Computed values

Ti5Au2C3 in R-3m by r2SCAN → density of states at the Fermi energy including spin-orbit interaction 0.68 per eV per atom
Cu1 P2 Y1 Zn1 in P3m1 by r2SCAN → E$_{hull}$ 0.0 meV/atom, E$_{coh}$ per atom 4.17 eV/atom, D$_{calc}$ 5.25 g/cm³
Ta3Ru2Al in P4/mmm, neutral Al vacancy, 24-atom cell, from the pure elements by r2SCAN+D3(BJ) → defect formation energy 3.11 eV
NaAu2O4 in I41/a by HSE06 → calculated energy gap for one spin direction 3.57 eV
Nd3Sb5O12 in I-43m by r2SCAN shifted to the HSE06 gap (remark: 4f levels left out) → long-wavelength index of refraction 2.10, ε$_{∞}$ 4.40, n at 589 nm 2.17, V-number 21, direct absorption onset at α = 1 μm⁻¹ 4.28 eV, calculated energy difference ΔE (absorption onset minus band gap) 0.00 eV
Cu2 La3 Pt4 in C2/m by r2SCAN → Cu 3d orbital occupancy per atom 9.7, copper 3d band centre (filled states only, Fermi level at zero) -2.90 eV
Bi2 O1 Sr4 in I4mm by r2SCAN0 → calculated E$_{g}$ (direct) 2.545 eV
Ge3 Ni1 Pt2 Ti3 in P3m1, V$_{\mathrm{Ge}}$[0] (next to 4 Pt), 36-atom cell, from the pure elements by PBEsol → defect formation energy 4.09 eV
kutnohorite CaMn(CO$_{3}$)$_{2}$ by r2SCAN+U → largest sphere-integrated spin magnetisation 4.30 Bohr magnetons
Mg4 Se5 Zn1 in R3m, -1.5% uniaxial strain along [1-100] by SevenNet-l3i5 (machine-learned potential) → V/N 26.2 Å³ per atom
Ge1 Na2 O6 Te1 in P$\bar{3}$1c, n-type carriers by HSE06 + SOC → absolute Seebeck coefficient S(T = 600 K) at doping level N = 1e+18 cm⁻³ -487 μV/K, absolute Seebeck coefficient S(T = 600 K) at doping level N = 1e+19 cm⁻³ -292 μV/K, absolute Seebeck coefficient S(T = 600 K) at doping level N = 1e+20 cm⁻³ -121 μV/K
Bi1 Ge2 O8 Zr1 in I$\bar{4}$m2 by r2SCAN → ε$_{2}$ at 3 eV excluding the intraband (Drude) term 1.5, ε$_{2}$ at 5 eV excluding the intraband (Drude) term 1.0
Al1 Ga7 Sb8 in F$\bar{4}$3m, (110)-oriented surface, terminated by Ga$_{3}$AlSb$_{4}$ over Ga$_{4}$Sb$_{4}$ and, on the other side, terminated by Ga$_{4}$Sb$_{4}$ over Ga$_{3}$AlSb$_{4}$ by r2SCAN+rVV10 → average surface energy 0.70 J/m², directionally averaged mean tensile surface stress f 0.5 N/m
In9 K1 Ni2 in P6/mmm, (10$\bar{1}$1)-oriented surface, no spin by r2SCAN → work function φ 3.57 eV
TaWRu4 in Cmmm by PBEsol+DMFT → calculated band-gap energy 0.00 eV
Sr9Cr5O18 in Cmc21 by r2SCAN+U → m*$_{h}$,b 13 m_e, hole effective mass along [001] 24 m_e
MnAlGe (manganese aluminum germanide) in I4mm by r2SCAN → ΔH$_{f}$ -0.06 eV/atom
Cd1 Co2 Pt8 Zn1 in I4/mmm, at 10 GPa by PBEsol+DMFT → maximum dynamically screened moment of a d shell in the paramagnetic state 1.530 Bohr magnetons, instantaneous d-shell moment (maximum over sites) 1.908 Bohr magnetons, mass enhancement m*/m 2.686
half-Heusler ZrPtSn by r2SCAN+rVV10 → V/N 21.4 Å³ per atom
Mg4CdHgSe6 in P1 by PBEsol → electron band mass 0.15 m_e
Zn2SnN3 in Cmc21 by r2SCAN+rVV10, from the Fermi surface → mean intraband plasma frequency 2.80 eV
Ga1 Mn1 Se3 in Pnma, at 600 K by r2SCAN → cubic-to-harmonic force ratio in percent at classical thermal displacements 29, Γ$_{4ph}$ as a percentage of Γ$_{total}$ for heat-carrying phonons 13, percentage of lattice thermal conductivity from wave-like tunnelling 16
Ca1 O12 Sn4 Sr3 in Pm, hole transport by r2SCAN + SOC → absolute Seebeck coefficient S(T = 900 K) at doping level N = 1e+18 cm⁻³ 819 μV/K, absolute Seebeck coefficient S(T = 900 K) at doping level N = 1e+19 cm⁻³ 621 μV/K, absolute Seebeck coefficient S(T = 900 K) at doping level N = 1e+20 cm⁻³ 423 μV/K, absolute Seebeck coefficient S(T = 900 K) at doping level N = 1e+21 cm⁻³ 228 μV/K
Ca2 N1 Pd1 in Cmcm by r2SCAN → calculated band-gap energy 0.00 eV
Mg1 Mn3 O13 P3 in P2$_{1}$/m by HSE06 → magnitude of the largest Mn magnetic moment within atomic spheres 3.34 Bohr magnetons
Cu1 La3 Se7 Si1 in P6$_{3}$ by r2SCAN and r2SCAN+rVV10 → ε$_{∞}$ 7.57, ε$_{ion}$ 7.30, n 2.75, Δn 0.061, normal-incidence reflectance below the band gap 0.218, electronic contribution to the polarizability 49.7 Å³ per formula unit
MnFeIn2O6 in R3m by r2SCAN+U → V/N 11.7 Å³ per atom
NaMgGa(SO4)3 in R3c by r2SCAN → V/N 12.5 Å³ per atom
Cr1 Fe1 Ti2 in Fm$\bar{3}$m by PBEsol → softest optical mode frequency at q = 0 (negative if unstable) 220.4 1/cm
Mn2 O6 Ti1 in C2/m by r2SCAN+U+rVV10 shifted to the HSE06 gap → long-wavelength index of refraction 2.40, ε$_{∞}$ 5.78, n at 589 nm 2.53, static electronic birefringence 0.518, birefringence at a wavelength of 589 nm 0.597, V-number 14
Au3 Cu3 Zn1 in P6$_{3}$/m by r2SCAN → ΔH$_{f}$ -0.09 eV/atom
Ge1 Sn1 Zr4 in P4/mcc by r2SCAN → V$_{zz}$ at the Zr nucleus 2.58 ×10²¹ V/m², EFG asymmetry parameter η at the Zr site 0.78, magnitude of C$_{Q}$(Zr) 11.0 MHz, highest-frequency Zr NQR line 3.01 MHz, V$_{zz}$ at the Sn nucleus 17.9 ×10²¹ V/m², EFG asymmetry parameter η at the Sn site 0.00